Calculated properties

Q: What does r2SCAN+rVV10 give for RhCdRbCl6 (P312)?
A: The conventional cell volume (9 atoms) is 259.6 Å³.

Q: What does PBE give for ZnSnTe2 (I4/mcm)?
A: The unit cell volume is 459.8 Å³, the number of formula units Z is 4 and the volume per atom is 28.74 Å³.

Task: estimate the r2SCAN+rVV10 result for Mn3V2O8 (manganese orthovanadate) (P-1).
Answer: conventional cell volume (Z = 1) 153.6 Å³ and volume per atom 11.81 Å³

Task: estimate the GFN1-xTB (tight binding) result for Rh (rhodium).
Answer: volume of the conventional unit cell (4 atoms) 56.93 Å³